- Ta$_4$NiB (P4/mcc, #124): r²SCAN (remark: metallic, and in good metals electrons carry most of the heat) bulk-to-shear modulus ratio 1.74, longitudinal sound velocity 5.32 km/s, transverse sound velocity 3.04 km/s, v$_m$ 3.37 km/s, Debye temperature θ$_D$ 412 K, minimum phonon thermal conductivity 1.1 W/m-K
- Ca$_4$RhAu$_3$ (R-3m, #166): r²SCAN (remark: metallic, and in good metals electrons carry most of the heat) bulk-to-shear modulus ratio 2.37, longitudinal sound velocity 3.42 km/s, transverse sound velocity 1.78 km/s, v$_m$ 1.99 km/s, Debye temperature θ$_D$ 210 K, minimum phonon thermal conductivity 0.49 W/m-K
- Sc$_3$Mo$_2$Si$_3$ (P6$_3$/mcm, #193): r²SCAN (remark: metallic, and in good metals electrons carry most of the heat) bulk-to-shear modulus ratio 1.54, longitudinal sound velocity 7.36 km/s, transverse sound velocity 4.34 km/s, v$_m$ 4.81 km/s, Debye temperature θ$_D$ 558 K, minimum phonon thermal conductivity 1.4 W/m-K
- NaOH (caustic soda) (P2$_1$/m, #11): r²SCAN+rVV10 bulk-to-shear modulus ratio 1.71, longitudinal sound velocity 5.27 km/s, transverse sound velocity 3.02 km/s, v$_m$ 3.36 km/s, Debye temperature θ$_D$ 468 K, minimum phonon thermal conductivity 1.4 W/m-K